Calculated properties

DFT (r2SCAN) predicts that hexagonal vanadium diboride has a conventional cell volume (Z = 1) of 23.31 Å³ and a volume per atom of 7.771 Å³. DFT (r2SCAN) predicts that theta-aluminium oxide has a conventional cell volume (Z = 4) of 187.4 Å³. DFT (r2SCAN) gives La5Sc3Ti3O18 (lanthanum scandium titanium oxide) [P-1] a conventional cell volume of 751.7 Å³ and a number of atoms in the cell of 58. PET-OMat-S (machine-learned potential) gives the Nb-W-Co compound Nb5WCo4 [P4/mmm] (remark: doubtful: it relaxed to a cell whose proportions differ from the given one's by over 8%) a conventional cell volume (Z = 1) of 152.9 Å³. r²SCAN+D3(BJ)-ATM gives SiSn [Pmm2] a conventional cell volume of 321.1 Å³ and a number of formula units Z of 6. PET-OMat-S (machine-learned potential) gives InAuSb2 [P-4m2] (remark: doubtful: it relaxed to a cell whose proportions differ from the given one's by over 8%) a conventional cell volume (Z = 2) of 264.2 Å³. DFT (r2SCAN) gives V2W2B3C [Cm] a conventional cell volume of 152.4 Å³ and a number of formula units Z of 2. PBEsol+D3(BJ) predicts that Mg2BeS3 [Cc] has a conventional cell volume of 451.8 Å³ and a number of formula units Z of 4. rev-vdW-DF2 predicts that GeSb2Te4 (GST-124) [R3m] has a conventional cell volume (hexagonal axes, 21 atoms) of 654.7 Å³. r²SCAN+rVV10 predicts that Rb2MoSe4 (rubidium molybdenum selenide) [Pnma] has a conventional cell volume (Z = 4) of 914.2 Å³. r²SCAN+rVV10 gives NiSn2Te3 (nickel tin telluride) [P-3m1] a conventional cell volume (Z = 1) of 160.9 Å³. DFT (r2SCAN) gives Mg6CuGa [I4/mmm] a conventional cell volume (16 atoms) of 314.6 Å³ and a volume per atom of 19.66 Å³.